When K2PtTe2 (Immm, No. 71) is calculated with optB86b-vdW, the volume of the unit cell is 318.9 Å³ and the number of formula units Z is 2.